Computed values

With r2SCAN, we obtain for TaNi12Ga3 in P4/mmm an E_f of -0.31 eV atom⁻¹. Calculations on Mg4In3Cd in P4/mmm with PET-OMat-S (machine-learned potential) (remark: doubtful: it relaxed to a cell whose proportions differ from the given one's by over 8%) yield an E_f of -0.10 eV atom⁻¹. Calculations on V5Ge3 in I4/mcm with rev-vdW-DF2 yield an E_f of -0.38 eV atom⁻¹. In the lab, V5Ge3 (I4/mcm) shows a formation enthalpy of -331.8 kJ/mol (tetragonal, 298 K). With r2SCAN, we obtain for TaVGe2 in P2_1/m an E_f of -0.11 eV atom⁻¹. With r2SCAN, we obtain for SrZrSi in P2/m an E_f of -0.59 eV atom⁻¹. With r2SCAN+rVV10, we obtain for FePbF6 in Fm-3m an E_f of -2.38 eV atom⁻¹. With r2SCAN+rVV10, we obtain for Sr2SbI in R-3m an E_f of -1.58 eV atom⁻¹. With HSE06, we obtain for phenakite-type Li2MoO4 an E_f of -2.19 eV atom⁻¹. When Li2MoO4 (R-3) is measured, the formation enthalpy is -1521 kJ/mol (hexagonal). With r2SCAN+rVV10, we obtain for MgC in R-3m an E_f of 0.05 eV atom⁻¹. With r2SCAN, we obtain for Sc3MgS in Pm-3m an E_f of -0.79 eV atom⁻¹. With PET-OMat-S (machine-learned potential), we obtain for Ag2Al6AsP3Te4 in Fmm2 an E_f of -0.43 eV atom⁻¹. With r2SCAN, we obtain for Al23SnB8N32 in P1 an E_f of -1.26 eV atom⁻¹. With r2SCAN+rVV10, we obtain for Rb2AsCl5 in I4mm an E_f of -1.62 eV atom⁻¹. Calculations on CsLuInF7 in Amm2 with SOGGA yield an E_f of -3.19 eV atom⁻¹. With r2SCAN, we obtain for TiMoSb4 in Cm an E_f of -0.22 eV atom⁻¹. Calculations on PtZn8 in I4/mmm with r2SCAN yield an E_f of -0.16 eV atom⁻¹.